DFT results

We ran r2SCAN+rVV10 on As2 Cl1 Nd5 O10 in C2/m, No. 12 (remark: 4f moments left out) and found that its total spin moment per formula unit is 0.00 μB.
We ran PBEsol on Al2 Co1 Pt1 in P1, No. 1 and found that its total spin moment per formula unit is 0.42 μB.